With r2SCAN+rVV10, we obtain for a-GeSeS (atomic ratio Ge:Se:S = 28:39:33) (remark: a learned potential made the glass) an electronic dielectric constant of 5.17 and a relative permittivity ε_r (static) of 6.79.